Q: What does r2SCAN+U give for LuUF6 (Fm-3m)?
A: The energy above hull is 137 meV/atom and the density is 4.90 g/cm³.

Task: estimate the r2SCAN result for NaAg2AsS4 (I-42m).
Answer: energy above hull 6 meV/atom, cohesive energy 3.10 eV/atom and density 3.89 g/cm³

Q: What does r2SCAN give for BaCu(CO3)2 (#2)?
A: The energy above hull is 17 meV/atom, the cohesive energy is 5.61 eV/atom and the density is 4.04 g/cm³.

Task: estimate the r2SCAN+U result for the indium titanium fluoride InTiF5 (#71).
Answer: energy above hull 85 meV/atom and density 3.19 g/cm³

Task: estimate the r2SCAN result for La2OSeF2 (P63/m).
Answer: energy above hull 0.0 meV/atom, cohesive energy 6.28 eV/atom and density 5.97 g/cm³

Task: estimate the r2SCAN+rVV10 result for the thallium cerium plutonium telluride Tl3CePu2Te6 (#12).
Answer: energy above hull 0.0 meV/atom, cohesive energy 3.93 eV/atom and density 7.73 g/cm³

Task: estimate the r2SCAN+rVV10 result for TlMgAsO4·6H2O (#31).
Answer: energy above hull 0.0 meV/atom, cohesive energy 3.85 eV/atom, density 3.30 g/cm³ and formation energy with spin-orbit coupling -1.297 eV/atom

Task: estimate the r2SCAN+rVV10 result for C10H22O4 (#14).
Answer: energy above hull 103 meV/atom, cohesive energy 4.26 eV/atom and density 1.29 g/cm³

Q: What does r2SCAN+rVV10 give for CsCoTiSe3 (P21/m)?
A: The energy above hull is 9 meV/atom, the cohesive energy is 4.26 eV/atom and the density is 5.22 g/cm³.

Q: What does r2SCAN+rVV10 give for the lithium thallium mercury sulfide LiTlHg2S4 (#121)?
A: The energy above hull is 20 meV/atom, the cohesive energy is 2.70 eV/atom, the density is 6.29 g/cm³ and the formation energy with spin-orbit coupling is -0.480 eV/atom.

Q: What does r2SCAN+rVV10 give for C10H10Cl6N2Os (Ibam)?
A: The energy above hull is 161 meV/atom, the cohesive energy is 4.64 eV/atom, the density is 2.62 g/cm³ and the formation energy with spin-orbit coupling is -0.285 eV/atom.

Task: estimate the r2SCAN result for B2SO6 (Ibam).
Answer: energy above hull 34 meV/atom, cohesive energy 5.52 eV/atom and density 2.86 g/cm³